{"formula": "MgSc2Ni", "sg": "P4/mmm", "xc": "GGA-PBEsol", "lowest optical phonon frequency at Γ (imaginary shown as negative) [cm^-1]": 135.9}
{"formula": "Pb₂CdO₂Br₂", "sg": "No. 12", "case": "temperature: 600 K", "xc": "r²SCAN+rVV10", "v_median of heat carriers along the axis of smallest κ [km/s]": 1.1, "median lifetime of phonons carrying heat along the worst-conducting direction [ps]": 14}
{"formula": "Fe₃GaSi₂", "sg": "No. 19", "xc": "r²SCAN+rVV10", "volume per atom [A^3/atom]": 12}
{"formula": "Sr₃AlBi₃", "sg": "No. 64", "xc": "r²SCAN+rVV10", "avg. Bader charge (Sr) [e]": 1.41, "avg. Bader charge (Al) [e]": 1.29, "avg. Bader charge (Bi) [e]": -1.83}
{"formula": "Ba₃Sb₂S₇", "sg": "No. 15", "case": "bromine dopant on a sulfur site, Wyckoff site 8f, x = 0.25, y = 0.1, z = 0.63, optimal growth conditions for forming this defect", "xc": "r²SCAN+rVV10 with HSE06 band edges", "ΔEf(q = +1) with the Fermi energy at the VBM [eV]": -0.21, "ΔEf(q = -1) with the Fermi energy at the VBM [eV]": 2.04}
{"formula": "BaPt(BO₃)₂", "sg": "No. 148", "xc": "r²SCAN", "minimum boron–oxygen bond distance d_min [Å]": 1.38, "minimum platinum–oxygen bond distance d_min [Å]": 2.01, "minimum barium–oxygen bond distance d_min [Å]": 2.68}
{"formula": "V₃FeRu₂", "sg": "No. 65", "xc": "r²SCAN", "avg. Bader charge (V) [e]": 1.00, "avg. Bader charge (Fe) [e]": -0.53, "avg. Bader charge (Ru) [e]": -1.23}
{"formula": "LaNi2Ga2", "sg": "I4/mmm", "xc": "GGA-PBEsol", "lowest optical phonon frequency at Γ (imaginary shown as negative) [cm^-1]": 49.23}
{"formula": "Mo₃Al₂Si₄", "sg": "No. 21", "xc": "r²SCAN", "heat of formation [eV atom⁻¹]": -0.4}
{"formula": "HgTi₃N₂", "sg": "No. 194", "case": "(0001) surface", "xc": "r²SCAN", "surface formation energy [J/m2]": 1.9}
{"formula": "La₃MnGaS₇", "sg": "No. 173", "case": "(112̄0) surface, terminated by La over LaS₂", "xc": "r²SCAN", "calculated band gap at the surface [eV]": 1.90}
{"formula": "HgTe", "sg": "P3221", "case": "-1% biaxial strain in the (11-20) plane", "xc": "AM05", "E_strain [meV per atom]": 1.409, "half-trace of the in-plane stress tensor (compression negative) [GPa]": -0.829}
{"formula": "La₅Ni₆In₁₁", "sg": "No. 65", "xc": "r²SCAN", "average self-force constant of La [N/m]": 90, "average self-force constant of Ni [N/m]": 74, "average self-force constant of In [N/m]": 93}
{"formula": "K₄GeSiSe₆", "sg": "No. 1", "xc": "r²SCAN+rVV10", "electron effective mass m* [m₀]": 1.40}
{"formula": "Y₂ZrNiCu₂Al₃", "sg": "No. 38", "xc": "r²SCAN", "resistivity × MFP, worst axis [×10⁻¹⁶ Ω m²]": 22.3}
{"formula": "ScRuSbO₆", "sg": "No. 102", "xc": "r²SCAN", "scandium electric field gradient (Vzz) [×10²¹ V/m²]": 2.49, "η of the EFG at Sc": 0.13, "magnitude of e²qQ/h at the Sc site [MHz]": 13.2, "maximum scandium nuclear quadrupole resonance (NQR) frequency [MHz]": 2.83, "ruthenium electric field gradient (Vzz) [×10²¹ V/m²]": 17.8, "η of the EFG at Ru": 0.19}
{"formula": "Zr₄NiN₂", "sg": "No. 63", "xc": "r²SCAN", "color coordinate L*": 74, "CIELAB a* (+ red, − green)": 2, "b* coordinate in CIELAB colour space": 1, "C* (CIELAB color)": 3}
{"formula": "Mg₃₀FeSnO₃₂", "sg": "No. 123", "xc": "r²SCAN+U shifted to the HSE06 gap", "refractive index in the long-wavelength limit": 1.80, "high-frequency relative permittivity": 3.24, "refractive index at a wavelength of 589 nm": 1.85, "birefringence Δn at long wavelengths": 0.035, "birefringence at 589 nm": 0.058, "νd": 18}
{"formula": "Ag₅Zn₃", "sg": "No. 123", "xc": "r²SCAN", "remark": "metallic, and in good metals electrons carry most of the heat", "bulk-to-shear modulus ratio": 4.89, "longitudinal elastic wave velocity (vl) [km/s]": 3.74, "transverse sound velocity [km/s]": 1.50, "vm [km/s]": 1.70, "Debye temperature [K]": 201, "κph,min [W/m·K]": 0.59}
{"formula": "Sr₂Cu(PO₄)₂", "sg": "No. 12", "xc": "r²SCAN", "E_above_hull [meV per atom]": 0.0, "cohesive energy (E_coh) [eV atom⁻¹]": 5.53, "density [g/cm^3]": 3.85}
{"formula": "Pb₃Sn₂SSe₄", "sg": "No. 160", "case": "-4.5% biaxial (0001) strain at constant perpendicular cell length", "xc": "MACE-MPA-0 (machine-learned potential)", "E_strain [meV per atom]": 39.95, "half-trace of the in-plane stress tensor (compression negative) [GPa]": -5.490}
{"formula": "Ca₃Ni₂Al₂", "sg": "No. 57", "xc": "r²SCAN", "avg. Bader charge (Ca) [e]": 1.29, "avg. Bader charge (Ni) [e]": -1.92, "avg. Bader charge (Al) [e]": -0.01}
{"formula": "Zr₃SnO₈", "sg": "No. 215", "case": "mobile electrons", "xc": "HSE06 + SOC", "thermoelectric power at room temperature and a carrier density of 1e+18 cm⁻³ [μV K⁻¹]": -639, "thermoelectric power at room temperature and a carrier density of 1e+19 cm⁻³ [μV K⁻¹]": -442, "thermoelectric power at room temperature and a carrier density of 1e+20 cm⁻³ [μV K⁻¹]": -252, "thermoelectric power at room temperature and a carrier density of 1e+21 cm⁻³ [μV K⁻¹]": -112}
{"formula": "Y3SbO7", "sg": "Cmcm", "xc": "HSE", "calculated smallest direct gap [eV]": 5.13, "calculated E_gap with SO coupling [eV]": 4.86}
{"formula": "MgCdTe₂", "sg": "No. 38", "xc": "r²SCAN and r²SCAN+rVV10", "largest linear electro-optic coefficient [pm/V]": 3.91, "maximum n³r [pm/V]": 54.7, "maximum n³r/ε with ε along the applied field [pm/V]": 6.55}
{"formula": "Rb₃LaCe₂Te₆", "sg": "No. 12", "xc": "r²SCAN+rVV10", "volume per atom [A^3/atom]": 40}
{"formula": "AsN₂F₅", "sg": "No. 71", "xc": "rVV10", "calculated energy band gap [eV]": 3.6}
{"formula": "TlCrSn2Cl8", "sg": "P-1", "xc": "r²SCAN+U+rVV10 shifted to the HSE06 gap", "refractive index in the long-wavelength limit": 2.07, "high-frequency relative permittivity": 4.30, "refractive index at a wavelength of 589 nm": 2.16, "birefringence Δn at long wavelengths": 0.107, "birefringence at 589 nm": 0.123, "νd": 17}
{"formula": "MnCo₄Ga₅", "sg": "No. 123", "case": "(100) surface, terminated by half a layer of Ga over MnCo₄", "xc": "r²SCAN", "sphere-integrated magnetic moment of the topmost manganese atoms [μ_B]": 3.66}
{"formula": "Mg₇In", "sg": "No. 225", "xc": "SOGGA", "heat of formation [eV atom⁻¹]": 0.0}
{"formula": "LaPtO3", "sg": "Pbcm", "case": "at 300 K", "xc": "r²SCAN", "median MFP of heat-carrying phonons [nm]": 32, "median group speed of heat-conducting phonon modes [km/s]": 2.2, "median τ of heat-carrying phonons [ps]": 13}
{"formula": "zinc-blende BeSe", "case": "copper dopant on a beryllium site", "xc": "r²SCAN with HSE06 band edges", "remark": "further charges may be stable", "(-/0) acceptor level above the valence band [eV]": 1.65, "(-/0) acceptor level below the conduction band [eV]": 1.84}